Simulation summary

RuNbO$_{4}$ (space group I4$_{1}$md), (110)-oriented surface, 9.6 Å thin film by PBEsol (remark: doubtful) => electron work function 6.21 eV
cubic perovskite BZO, (110)-oriented surface by band alignment in G0W0 (on r²SCAN's bands) => surface quasiparticle ionisation energy (IE) from G_0W_0 7.34 eV, depth of the G0W0 quasiparticle conduction band edge below the vacuum level 2.17 eV
ScZnAsO (space group R-3m) by MACE-MPA-0 (machine-learned potential) => lowest optical-branch frequency at the BZ center (negative for an imaginary mode) 79.75 cm^-1
Zr$_{2}$CN (space group R$\bar{3}$m) by r2SCAN => occupation n_4d per Zr atom 2.6, zirconium 4d band centre (filled states only, Fermi level at zero) -3.98 eV, occupation n_2p per C atom 3.4, carbon 2p band centre (filled states only, Fermi level at zero) -3.37 eV, occupation n_2p per N atom 4.2, nitrogen 2p band centre (filled states only, Fermi level at zero) -4.78 eV
Ag$_{2}$HPS$_{4}$ (space group P1) by r2SCAN => S-wave velocity of the polycrystalline material 1.635 km s⁻¹, Debye temperature (elastic) 201.4 K
Ca(SH)Cl (space group C2/m) by r²SCAN+rVV10 => exfoliation energy 10.4 meV Å⁻², layer exfoliation energy (ΔE$_{exf}$) 40 meV/atom, exfoliation energy for a more favorable stacking order 12.2 meV Å⁻², monolayer IP 6.18 eV
Mn2TeO6 (space group P42/mnm) by r²SCAN+U => elastic stiffness C11 207 GPa, elastic stiffness C12 143 GPa, elastic stiffness C13 133 GPa, elastic stiffness C33 404 GPa, elastic stiffness C44 64.1 GPa, elastic stiffness C66 162 GPa
Ir$_{2}$PdZn$_{8}$ (space group Cmmm) by r2SCAN => occupation n_5d per Ir atom 8.6, iridium 5d band centre (filled states only, Fermi level at zero) -2.85 eV, occupation n_4d per Pd atom 9.6, palladium 4d band centre (filled states only, Fermi level at zero) -3.45 eV, occupation n_3d per Zn atom 10, zinc 3d band centre (filled states only, Fermi level at zero) -7.48 eV